First-principles data

formula  space group  functional  remark  magnetic moment per formula unit [μB]
Cs2Cu(SO4)2·6H2O Tutton's salt  -  r2SCAN meta-GGA  -  1.00
NiTi2NbN5  C2/m  r2SCAN meta-GGA  -  0.00
Ba2V2O7  C2/c  LAK  -  0.00
BiVCl6  R-3  HSEsol  another spin order may be lower  2.0